DFT results

- 2H-tungsten disulphide, Ru interstitial (Ru_{i}): r2SCAN+rVV10 with HSE06 band edges number of unpaired electrons in the +2 charge state 0.00, number of unpaired electrons in the -1 charge state 1, number of unpaired electrons in the -2 charge state 0.00
- hexagonal BBa3O3Sb (P63/mmc): r2SCAN+rVV10 C11 107 GPa, C12 38.6 GPa, C13 27.5 GPa, C33 67.3 GPa, C44 26.0 GPa
- NaSbTeO6 (P321): r2SCAN+rVV10 mass per unit volume 5.65 g/cm^3, formation energy ΔEcp relative to the most competing phases 15 meV per atom, atomization energy per atom 4.12 eV atom⁻¹
- Zr2S3Te (P3m1): SevenNet-0 (machine-learned potential) (remark: doubtful: it includes the strain energy of another functional's geometry) formation enthalpy -1.35 eV atom⁻¹
- fluorite-type In2Pt, substitutional Mg on the In site (Mg_{In}), sublattice concentration 1/16: PBEsol substitutional energy -0.34 eV
- amorphous Bi0.41La0.3W0.19Te0.1O1.835: r2SCAN+rVV10 (remark: a learned potential made the glass) constant-volume specific heat (harmonic approximation, 100 K) 0.149 kJ/(kg K), constant-volume specific heat (harmonic approximation, 150 K) 0.199 kJ/(kg K), constant-volume specific heat (harmonic approximation, 200 K) 0.235 kJ/(kg K), constant-volume specific heat (harmonic approximation, 250 K) 0.260 kJ/(kg K), constant-volume specific heat (harmonic approximation, 300 K) 0.278 kJ/(kg K), constant-volume specific heat (harmonic approximation, 400 K) 0.302 kJ/(kg K)
- cubic Co2MgTa (Fm-3m), using the MgTaRu2 cell parameters: HSE06 largest on-site spin moment 1.692 Bohr magnetons
- BaSnP2Se8 (P-3): r2SCAN+rVV10 formation enthalpy -0.56 eV atom⁻¹